Calculated properties

crystal & space group & functional & result \\
\hline
Zn2PN3 & Cmc21 & optB86b-vdW & conventional cell volume (24 atoms) 253.4 Å³; volume per atom 10.56 Å³ \\
BaSrIn4O8 & Pm & HISS+SOC & conventional cell volume (14 atoms) 209.2 Å³ \\
AlInCu$_2$SSe$_3$ & P1 & PET-OMAD-S (machine-learned potential) & conventional cell volume (8 atoms) 174.2 Å³ \\
In$_2$Rh & P-62m & r²SCAN & conventional cell volume (9 atoms) 172.3 Å³; volume per atom 19.14 Å³ \\